We ran HSE06 with spin–orbit coupling on free holes in orthorhombic La2SiO4Se (No. 57) and found that its Seebeck coefficient at 600 K (doping 1e+18 per cm³) is 707 μV/K, its Seebeck coefficient at 600 K (doping 1e+19 per cm³) is 508 μV/K, its Seebeck coefficient at 600 K (doping 1e+20 per cm³) is 310 μV/K and its Seebeck coefficient at 600 K (doping 1e+21 per cm³) is 114 μV/K.

When orthorhombic ScGaSn (No. 63) is calculated with r2SCAN meta-GGA, the reflectance (450 nm) is 55 %, the reflectance (550 nm) is 60 %, the reflectance (633 nm) is 63 % and the reflectance (650 nm) is 63 %.

When Cu (100) [Fm-3m] covered by Si2N2O (110) [Cmc2_1] is calculated with r2SCAN+rVV10 (remark: an idealized interface; this method failed its lab check), the inverse interface capacitance with relaxed ions is -1.4 m²/F and the added equivalent oxide thickness with relaxed ions is -0.5 Å.

When V_Ag in monoclinic Ag3P11 (No. 8) (site 2a at 0 0 0) is calculated with r2SCAN with HSE06 band edges (remark: From another starting structure this defect rearranged the whole cell, so a lower form exists, its energies are upper limits, and its levels may be wrong), the transition level above valence band (0/-1) is 0.04 eV and the transition level below conduction band (0/-1) is 1.40 eV.

When rhombohedral BaHf(BO3)2 (No. 167) is calculated with r2SCAN meta-GGA, the mean on site force constant (Ba) is 81 N/m, the mean on site force constant (Hf) is 406 N/m, the mean on site force constant (B) is 626 N/m and the mean on site force constant (O) is 329 N/m.

We ran r2SCAN with spin–orbit coupling on V2Fe3Al3 (Immm) and found that its orbital moments (spins along a, V) is -0.010 μB.

We ran r2SCAN+rVV10 on trigonal Cs2PoO3 (No. 147) and found that its mean Bader basin volume (Cs) is 35.0 Å³, its mean Bader basin volume (Po) is 27.5 Å³ and its mean Bader basin volume (O) is 19.2 Å³.

When tetragonal Gd2YMg2Si3O11N (No. 82) is calculated with HSE06 hybrid DFT, the calculated band gap is 3.73 eV.

When H_i in orthorhombic AgCu2PS4 (No. 31) (in the growth that favours it most) is calculated with r2SCAN with HSE06 band edges, the formation energy with Fermi level at valence band top (charge +1) is 1.05 eV, the formation energy with Fermi level at valence band top (charge 0) is 2.50 eV and the formation energy with Fermi level at valence band top (charge -1) is 3.06 eV.

When orthorhombic MgB4 (No. 62) (+3.6% biaxial strain in the (001) plane) is calculated with mBJ, the hole mass (harmonic mean over directions) is 0.164 m_e.

We ran r2SCAN meta-GGA on monoclinic BaPt2Sn2 (No. 12) and found that its states at the Fermi level per eV per atom of its element (Ba 5d) is 0.30, its states at the Fermi level per eV per atom of its element (Pt 5d) is 0.21, its states at the Fermi level per eV per atom of its element (Sn 5s) is 0.061 and its states at the Fermi level per eV per atom of its element (Sn 5p) is 0.35.

When Be on B's site in CaB4O7 (Pmn21) (site 4b at 0.25 0.82 0.02) is calculated with HSE06 hybrid DFT (remark: further charges may be stable), the transition level above valence band (0/-1) is 0.96 eV and the transition level below conduction band (0/-1) is 7.63 eV.

We ran r2SCAN meta-GGA on cubic ScH3 and found that its volume is 6.7 Å³/atom.

We ran HSE06 with spin–orbit coupling on electron transport in rhombohedral Y3Ag3SnS8 (No. 166) and found that its Seebeck coefficient at 300 K (doping 1e+18 per cm³) is -414 μV/K, its Seebeck coefficient at 300 K (doping 1e+19 per cm³) is -224 μV/K and its Seebeck coefficient at 300 K (doping 1e+20 per cm³) is -88 μV/K.

When MgAl2O4 (110) [Fd-3m] covered by CuAl2 (101) [I4/mcm] is calculated with r2SCAN+rVV10, the shortest distance across is 1.78 Å and the interface dipole is 0.706 eV.

When orthorhombic Fr2AgCoF6 (No. 71) is calculated with r2SCAN+U, the field gradient Vzz (Fr) is -2.47 ×10²¹ V/m², the field gradient's asymmetry (Fr) is 0.98, the field gradient Vzz (Ag) is -4.28 ×10²¹ V/m², the field gradient's asymmetry (Ag) is 0.18, the field gradient Vzz (Co) is 21.9 ×10²¹ V/m² and the field gradient's asymmetry (Co) is 0.18.